{"formula": "Tl3CeU2Se6", "sg": "C2/m", "xc": "r²SCAN+rVV10", "net magnetic moment [μB per atom]": 0.00}
{"formula": "Ge3Te2Se", "sg": "Pmmn", "case": "conduction-band electrons", "xc": "HSE06 + SOC", "highest power factor over relaxation time (600 K) [×10¹⁰ W/(m K² s)]": 140}
{"formula": "thallium zinc phosphate", "sg": "P21", "xc": "DFT (r2SCAN)", "elastic constant (C44) [GPa]": 24.0, "elastic constant (C55) [GPa]": 20.3, "elastic constant (C66) [GPa]": 16.4, "elastic constant (C15) [GPa]": -3.1, "elastic constant (C25) [GPa]": 4.8, "elastic constant (C35) [GPa]": -4.0}
{"formula": "ordered Ba0.8Sr0.2S", "sg": "Immm", "xc": "r²SCAN + SOC", "valence spin splitting [meV]": 0.00, "valence spin splitting coefficient α [eV Å]": 0.00, "conduction spin splitting [meV]": 0.00, "conduction spin splitting coefficient α [eV Å]": 0.00}
{"formula": "C14H19NO3S", "sg": "P-1", "xc": "r²SCAN + SOC", "valence spin splitting [meV]": 0.00, "valence spin splitting coefficient α [eV Å]": 0.00, "conduction spin splitting [meV]": 0.00, "conduction spin splitting coefficient α [eV Å]": 0.00}
{"formula": "gillespite I (FeBaSi4O10)", "xc": "r²SCAN+U", "net magnetic moment [μB per atom]": 0.25}
{"formula": "Rb2SiS4", "sg": "C2/m", "xc": "r²SCAN+rVV10", "mean electron effective mass [electron masses]": 1.70}
{"formula": "AlSc2F9", "sg": "P-3m1", "case": "hole transport", "xc": "r²SCAN + SOC", "Seebeck coefficient at 300 K (doping 1e+18 per cm³) [μV/K]": 815, "Seebeck coefficient at 300 K (doping 1e+19 per cm³) [μV/K]": 617, "Seebeck coefficient at 300 K (doping 1e+20 per cm³) [μV/K]": 419, "Seebeck coefficient at 300 K (doping 1e+21 per cm³) [μV/K]": 220}
{"formula": "SnHgK2Se4", "sg": "I-42m", "xc": "r²SCAN and r²SCAN+rVV10", "remark": "signs depend on the cell's orientation", "ions' part of the Pockels coefficient (r63) [pm/V]": -0.55, "ions' part of the Pockels coefficient (r41) [pm/V]": -0.04}
{"formula": "AuAsO3", "sg": "C2/m", "xc": "r²SCAN + SOC", "remark": "The undoped crystal's own electrons and holes change the coefficient by 10 μV/K or more up to 10²⁰ per cm³ at 300 K, up to 10²⁰ at 600 K and up to 10²¹ at 900 K, and the second set's often at heavier doping and lower temperature too. Those values, of which some even have their sign reversed, hang on the overlap, and on giving electrons and holes the same relaxation time. r2SCAN can close a real gap. HSE06 gives these bands a gap of 0.30 eV", "undoped conductivity over relaxation time (best conducting, 300 K) [×10¹⁸ per Ω m s]": 8.3, "undoped conductivity over relaxation time (best conducting, 600 K) [×10¹⁸ per Ω m s]": 15, "undoped conductivity over relaxation time (best conducting, 900 K) [×10¹⁸ per Ω m s]": 21, "undoped conductivity over relaxation time (second, 300 K) [×10¹⁸ per Ω m s]": 4.4, "undoped conductivity over relaxation time (second, 600 K) [×10¹⁸ per Ω m s]": 8.0, "undoped conductivity over relaxation time (second, 900 K) [×10¹⁸ per Ω m s]": 11}
{"formula": "HgBa2O2Br2", "sg": "C2/m", "xc": "MN15-L", "remark": "doubtful", "hole mass (harmonic mean over directions) [m_e]": 3.016}
{"formula": "Y3Co2In", "sg": "P4/mmm", "xc": "DFT (r2SCAN)", "colour CIELAB (L*)": 75, "colour CIELAB (a*)": 1, "colour CIELAB (b*)": -1, "colour CIELAB (C*)": 2}